Simulation summary

We ran r2SCAN on Ca5LaTl6 in No. 65 and found that its interband ε2 (0.5 eV) is 72, its interband ε2 (0.75 eV) is 35, its interband ε2 (1 eV) is 26, its interband ε2 (1.25 eV) is 23, its interband ε2 (1.5 eV) is 18 and its interband ε2 (2 eV) is 11.

We ran r2SCAN on In3MgSn2 in No. 65 and found that its interband ε2 (0.5 eV) is 146, its interband ε2 (0.75 eV) is 121, its interband ε2 (1 eV) is 78, its interband ε2 (1.25 eV) is 51, its interband ε2 (1.5 eV) is 37 and its interband ε2 (2 eV) is 19.

We ran r2SCAN on SrCuAl in P4/nmm and found that its interband ε2 (0.5 eV) is 30, its interband ε2 (0.75 eV) is 17, its interband ε2 (1 eV) is 17, its interband ε2 (1.25 eV) is 17, its interband ε2 (1.5 eV) is 23 and its interband ε2 (2 eV) is 12.

We ran r2SCAN on GeMn3Sn2 in No. 191 and found that its interband ε2 (3 eV) is 11 and its interband ε2 (5 eV) is 12.

When Al2CrNi in No. 123 is calculated with r2SCAN, the interband ε2 (0.5 eV) is 32, the interband ε2 (0.75 eV) is 31, the interband ε2 (1 eV) is 20, the interband ε2 (1.25 eV) is 15, the interband ε2 (1.5 eV) is 19 and the interband ε2 (2 eV) is 22.

When AlCaPd in No. 62 is calculated with r2SCAN, the interband ε2 (3 eV) is 6.9 and the interband ε2 (5 eV) is 3.8.

We ran r2SCAN+rVV10 on Br3IRb in No. 59 and found that its interband ε2 (0.5 eV) is 0.00, its interband ε2 (0.75 eV) is 0.00, its interband ε2 (1 eV) is 0.11, its interband ε2 (1.25 eV) is 0.23, its interband ε2 (1.5 eV) is 0.33 and its interband ε2 (2 eV) is 0.96.

We ran r2SCAN+rVV10 on Ni2PdTe6 in No. 162 and found that its interband ε2 (0.5 eV) is 81, its interband ε2 (0.75 eV) is 60, its interband ε2 (1 eV) is 45, its interband ε2 (1.25 eV) is 40, its interband ε2 (1.5 eV) is 35 and its interband ε2 (2 eV) is 21.

When AlC2Nb3 in No. 194 is calculated with r2SCAN, the interband ε2 (0.5 eV) is 40, the interband ε2 (0.75 eV) is 32, the interband ε2 (1 eV) is 30, the interband ε2 (1.25 eV) is 28, the interband ε2 (1.5 eV) is 31 and the interband ε2 (2 eV) is 34.

We ran r2SCAN on Ni5As4 in C2/m and found that its interband ε2 (3 eV) is 12 and its interband ε2 (5 eV) is 7.8.

When LaYNi2Al4 in Amm2 is calculated with r2SCAN, the interband ε2 (3 eV) is 13 and the interband ε2 (5 eV) is 8.9.

We ran r2SCAN on VMo2Si in Ama2 and found that its interband ε2 (0.5 eV) is 56, its interband ε2 (0.75 eV) is 48, its interband ε2 (1 eV) is 51, its interband ε2 (1.25 eV) is 41, its interband ε2 (1.5 eV) is 39 and its interband ε2 (2 eV) is 37.

When GeS4Y5 in No. 87 is calculated with r2SCAN, the interband ε2 (0.5 eV) is 27, the interband ε2 (0.75 eV) is 8.0, the interband ε2 (1 eV) is 3.2, the interband ε2 (1.25 eV) is 1.7, the interband ε2 (1.5 eV) is 1.1 and the interband ε2 (2 eV) is 3.2.

When Y4Pt3Zn in Pmm2 is calculated with r2SCAN, the interband ε2 (0.5 eV) is 83, the interband ε2 (0.75 eV) is 56, the interband ε2 (1 eV) is 36, the interband ε2 (1.25 eV) is 29, the interband ε2 (1.5 eV) is 20 and the interband ε2 (2 eV) is 8.8.

When Cu3S2Se2Si in No. 5 is calculated with r2SCAN, the interband ε2 (3 eV) is 2.4 and the interband ε2 (5 eV) is 7.8.

We ran r2SCAN on AlRuTaV in No. 216 and found that its interband ε2 (3 eV) is 29 and its interband ε2 (5 eV) is 12.